DFT results

compound	symmetry	functional	result
BaAu2SnSe4	Ama2	r2SCAN+rVV10	zz component of the Ba electric-field-gradient tensor in its principal axis system 6.08 ×10²¹ V/m²; EFG asymmetry parameter η at the Ba site 0.79; magnitude of CQ(Ba) 34.7 MHz; highest ν_NQR(Ba) 19.1 MHz; zz component of the Sn electric-field-gradient tensor in its principal axis system -9.18 ×10²¹ V/m²; EFG asymmetry parameter η at the Sn site 0.80
CsYSnBr6	P312	r2SCAN+rVV10	zz component of the Cs electric-field-gradient tensor in its principal axis system -0.87 ×10²¹ V/m²; EFG asymmetry parameter η at the Cs site 0.00; magnitude of CQ(Cs) 0.072 MHz; highest ν_NQR(Cs) 0.015 MHz; zz component of the Y electric-field-gradient tensor in its principal axis system -0.90 ×10²¹ V/m²; EFG asymmetry parameter η at the Y site 0.00
struvite (NH4MgPO4·6H2O)	-	r2SCAN+rVV10	zz component of the N electric-field-gradient tensor in its principal axis system -0.66 ×10²¹ V/m²; EFG asymmetry parameter η at the N site 0.93; magnitude of CQ(N) 0.329 MHz; highest ν_NQR(N) 0.323 MHz; zz component of the Mg electric-field-gradient tensor in its principal axis system 0.78 ×10²¹ V/m²; EFG asymmetry parameter η at the Mg site 0.44
Sc2GeN	R-3m	r2SCAN meta-GGA	zz component of the Sc electric-field-gradient tensor in its principal axis system 0.26 ×10²¹ V/m²; EFG asymmetry parameter η at the Sc site 0.00; magnitude of CQ(Sc) 1.38 MHz; highest ν_NQR(Sc) 0.295 MHz; zz component of the Ge electric-field-gradient tensor in its principal axis system -24.1 ×10²¹ V/m²; EFG asymmetry parameter η at the Ge site 0.00